Calculated properties

formula	symmetry	theory	result
cesium oxotetrafluorovanadate(V) (CsVOF4)	P4, No. 75	r2SCAN+rVV10	unit cell volume (Z = 1) 123.6 Å³
Zr2GaC	C2/m, No. 12	optB88-vdW	unit cell volume 136.1 Å³; number of formula units Z 2; volume per atom 17.02 Å³